First-principles data

monoclinic hafnia (P21/c, no. 14), vacancy-niobium pair (Vac_Hf–Nb_Hf) by DFT-HSE06 (remark: the host may rearrange around Nb_Hf–v_Hf(+1); Nb_Hf–v_Hf can rearrange into a lower defect; v_Hf(+1) can rearrange into a lower defect; the host may rearrange around v_Hf(+1); a lower state of v_Hf(+1) may be missing) → pairing energy for Fermi level at the host's own trapped hole's level (isolated defects minus complex) -0.29 eV